First-principles data

PET-OMAD-S (machine-learned potential) gives tetragonal TaP (tantalum monophosphide) in I4_1md, No. 109 (at 2 GPa) a volume per atom of 15 Å3/atom.